| Crystal | Symmetry | System | Method | Remark | Result |
|---|---|---|---|---|---|
| Hg2PBrCl | C2/m | Br vacancy, in equilibrium with the phases into which the crystal would decompose | r²SCAN+rVV10 with HSE06 band edges | - | formation energy with the Fermi level at midgap 0.01 eV |
| orthorhombic Al2Te5 | Cmc21, orthorhombic | - | r²SCAN+rVV10 | - | density of states effective mass of holes 3.5 mₑ; valence-band effective DOS at 300 K 1.7e+20 cm⁻³; valence-band separation Ev1 − Ev2 0.00 eV |
| hexagonal ScBa3Te5 | P63/mcm, hexagonal | electrons in the conduction band | r²SCAN + SOC | The undoped crystal's own electrons and holes change the coefficient by 10 μV/K or more up to 10²¹ per cm³ at 300 K, up to 10²¹ at 600 K and up to 10²¹ at 900 K, and the second set's often at heavier doping and lower temperature too. Those values, of which some even have their sign reversed, hang on the overlap, and on giving electrons and holes the same relaxation time. r2SCAN can close a real gap. HSE06 gives these bands no gap | thermopower at 900 K for a doping level of 1e+18 cm⁻³ 3 uV/K; thermopower at 900 K for a doping level of 1e+19 cm⁻³ 4 uV/K; thermopower at 900 K for a doping level of 1e+20 cm⁻³ 5 uV/K; thermopower at 900 K for a doping level of 1e+21 cm⁻³ 25 uV/K |
| corundum (alumina) | - | pair made of a substitutional N impurity at the O site and a substitutional Y impurity at the Al site (N_O–Y_Al) | DFT (r2SCAN) | the host may rearrange around N_O–Y_Al(+3) | Eb for (N_O–Y_Al) (q = +3) formed from N_O (q = +3) + Y_Al (q = 0) (positive = bound) 0.86 eV |
| tetragonal RuCaSb | P4/nmm, tetragonal | - | DFT (r2SCAN) | - | abs(CQ) for Ru 8.35 MHz; max. NQR freq. (Ru) 2.51 MHz; antimony electric field gradient (Vzz) -4.66 ×10²¹ V/m²; ηQ(Sb) 0.00; abs(CQ) for Sb 61.2 MHz; max. NQR freq. (Sb) 18.4 MHz |
| rhombohedral Fe3VP6O24 | R3, rhombohedral | - | hybrid DFT (HSE06) | - | maximum absolute local magnetic moment on Fe (atomic-sphere integration) 4.10 Bohr magnetons; maximum absolute local magnetic moment on O (atomic-sphere integration) 0.29 Bohr magnetons |
| rhombohedral InLaPO | R-3m, rhombohedral | - | DFT (r2SCAN) | - | abs(CQ) for O 0.500 MHz; max. NQR freq. (O) 0.150 MHz |
| tetragonal Ni2VNb | P4/mmm, tetragonal | - | DFT (r2SCAN) | - | interband ε2 at 0.5 eV 55; interband ε2 at 0.75 eV 60; interband ε2 at 1 eV 53; interband ε2 at 1.25 eV 48; interband ε2 at 1.5 eV 38; interband ε2 at 2 eV 19 |
| NbTe2 (20-1) (C2/m) on an Ir4Si5 (100) (P21/m) substrate | - | - | r²SCAN+rVV10 | - | W_sep 1.21 J/m²; minimum atom–atom distance between film and substrate 2.57 Å; ΔΦ (NbTe2 relative to Ir4Si5) 0.33 eV |
| hexagonal yttrium monotelluride (YTe) | P63/mmc, hexagonal | - | r²SCAN+rVV10 | - | heat of formation -1.56 eV/atom |
| triclinic YbCaC2Br | P-1, triclinic | - | DFT (r2SCAN) | - | Ca 3d contribution to N(EF) in states per eV per Ca atom 0.49; Yb 5d contribution to N(EF) in states per eV per Yb atom 0.57; Yb 4f contribution to N(EF) in states per eV per Yb atom 0.53; C 2p contribution to N(EF) in states per eV per C atom 0.31; Br 4p contribution to N(EF) in states per eV per Br atom 0.039 |
| tetragonal SnHgRb2Te4 | I-42m, tetragonal | - | r²SCAN and r²SCAN+rVV10 | signs depend on the cell's orientation | lattice contribution to the linear electro-optic coefficient r41 2.82 pm/V; lattice contribution to the linear electro-optic coefficient r63 -0.44 pm/V |
| cubic CoFe7 | Im-3m, cubic | - | DFT-PBEsol | - | ρ(300 K) 7.5 micro-ohm cm |
| rhombohedral Rh2Cr3O12 | R-3, rhombohedral | - | r²SCAN+U with independent particles and r²SCAN+U's gap, where absorption reaches 1 per μm | - | absorption onset (α = 1 μm⁻¹) 1.15 eV |
| hexagonal GaMnO3 | P63/mmc, hexagonal | in the unit cell of NiGaO3 | hybrid DFT (HSE06) | - | highest spin moment of any atom 3.803 Bohr magnetons |
| monoclinic Pu2MgCs2Se6 | C2/m, monoclinic | - | r²SCAN+rVV10 | - | energy above the ground-state hull 58 meV atom⁻¹; cohesive energy 4.02 eV/atom; calculated density 5.62 g cm⁻³; formation energy with SOC -1.581 eV/atom |